DFT results

| Compound | Symmetry | Functional | Distance to the next valence band [eV] |
|---|---|---|---|
| YSF | Pnma | DFT-r2SCAN | 0.00 |
| Zn₂HgMg₂Se₅ | I4̄m2 | r2SCAN+rVV10 | 0.00 |
| Sn₃Mg₂O₈ | P6₃mc | DFT-r2SCAN | 0.00 |
| SnTlSbO₆ | P4₂nm | DFT-r2SCAN | 0.00 |
| Ag₃SbSe₄ | Pmn2₁ | r2SCAN+rVV10 | 0.00 |
| HoLiK₂Cl₆ | P2₁/c | r2SCAN+rVV10 | 0.00 |
| AgCs₃Te₂O₈ | P3̄m1 | DFT-r2SCAN | 0.00 |
| Y2Zr2O7 | C2/m | DFT-r2SCAN | 0.03 |
| C₁₄H₁₇N₃O₄ | P1̄ | r2SCAN+rVV10 | 0.01 |
| CuLaS₂ | P2₁/c | DFT-r2SCAN | 0.09 |
| Ba2Cu2ZrSe5 | C2/m | r2SCAN+rVV10 | 0.03 |
| Ca5TeSe4 | I4/m | r2SCAN+rVV10 | 0.00 |
| Rb3Pb2I2Br5 | I4/mmm | r2SCAN+rVV10 | 0.28 |
| Li₆TeS₂ | I4/mmm | DFT-r2SCAN | 0.90 |
| C₁₃H₂₀BrNO₂ | P1̄ | r2SCAN+rVV10 | 0.07 |
| montroydite (HgO) | Pnma | r2SCAN+rVV10 | 0.00 |